PBEsol with the coupling to phonons gives ScTe (space group #129) an electronic specific heat coefficient γ of 4.20 mJ/(mol K²). PBEsol with the coupling to phonons gives Li$_{2}$PdPb (space group #216) an electronic specific heat coefficient γ of 4.81 mJ/(mol K²). PBEsol with the coupling to phonons predicts that La4Ac (space group R-3m) has an electronic specific heat coefficient γ of 82.10 mJ/(mol K²). PBEsol with the coupling to phonons predicts that ZrTc$_{2}$Sn (space group #225) has an electronic specific heat coefficient γ of 20.05 mJ/(mol K²). PBEsol with the coupling to phonons predicts that Nb$_{2}$Be (space group #140) has an electronic specific heat coefficient γ of 8.06 mJ/(mol K²). PBEsol with the coupling to phonons gives Sc$_{2}$Be$_{2}$P$_{3}$ (space group #166) an electronic specific heat coefficient γ of 3.47 mJ/(mol K²). PBEsol with the coupling to phonons gives Y$_{2}$Pt$_{2}$Tl (space group #127) an electronic specific heat coefficient γ of 10.97 mJ/(mol K²). PBEsol with the coupling to phonons predicts that Zr$_{3}$AlH (space group #221) has an electronic specific heat coefficient γ of 12.89 mJ/(mol K²). PBEsol with the coupling to phonons predicts that NaRaAu (space group #63) has an electronic specific heat coefficient γ of 5.91 mJ/(mol K²). PBEsol with the coupling to phonons predicts that Ba$_{2}$BiSb$_{2}$ (space group #71) has an electronic specific heat coefficient γ of 12.49 mJ/(mol K²). PBEsol with the coupling to phonons predicts that BaZnIn$_{3}$ (space group #107) has an electronic specific heat coefficient γ of 6.10 mJ/(mol K²). PBEsol with the coupling to phonons predicts that Ti$_{2}$NbB$_{2}$ (space group #127) has an electronic specific heat coefficient γ of 12.94 mJ/(mol K²). PBEsol with the coupling to phonons predicts that Li$_{3}$AuH (space group #221) has an electronic specific heat coefficient γ of 4.21 mJ/(mol K²). PBEsol with the coupling to phonons predicts that LaPtSi (space group #109) has an electronic specific heat coefficient γ of 8.54 mJ/(mol K²). PBEsol with the coupling to phonons predicts that Sc$_{2}$Os (space group #139) has an electronic specific heat coefficient γ of 2.78 mJ/(mol K²). PBEsol with the coupling to phonons predicts that Ba$_{3}$Pd$_{2}$ (space group #166) has an electronic specific heat coefficient γ of 5.18 mJ/(mol K²). PBEsol with the coupling to phonons gives CuCdSb (space group #216) an electronic specific heat coefficient γ of 2.76 mJ/(mol K²). PBEsol with the coupling to phonons predicts that CoCuSi4 (space group R-3m) has an electronic specific heat coefficient γ of 5.50 mJ/(mol K²). PBEsol with the coupling to phonons gives InPo (space group #225) an electronic specific heat coefficient γ of 3.36 mJ/(mol K²). PBEsol with the coupling to phonons gives SrAu$_{2}$Si$_{2}$ (space group #139) an electronic specific heat coefficient γ of 5.22 mJ/(mol K²). PBEsol with the coupling to phonons predicts that Ca$_{2}$Pd$_{2}$Cd (space group #71) has an electronic specific heat coefficient γ of 6.00 mJ/(mol K²). PBEsol with the coupling to phonons gives TiNb$_{2}$Cd (space group #216) an electronic specific heat coefficient γ of 19.77 mJ/(mol K²). PBEsol with the coupling to phonons predicts that Na$_{2}$PdH$_{4}$ (space group #139) has an electronic specific heat coefficient γ of 2.42 mJ/(mol K²). PBEsol with the coupling to phonons predicts that YGaI (space group #164) has an electronic specific heat coefficient γ of 2.46 mJ/(mol K²).